{"formula": "LiBiI4", "sg": "Imma", "xc": "DFT (PBE)", "unit cell volume (24 atoms) [Å³]": 980.2}
{"formula": "LiRe2O6", "sg": "Immm", "xc": "r2SCAN meta-GGA", "unit cell volume [Å³]": 405.7, "number of atoms in the cell": 36}